r²SCAN+U predicts that CsV2WO8 (P-3m1) has a conventional cell volume of 220.4 Å³ and a number of atoms in the cell of 12. r²SCAN predicts that AuTi$_4$ (Fmmm) has a conventional cell volume of 344.0 Å³, a number of formula units Z of 4 and a volume per atom of 17.20 Å³.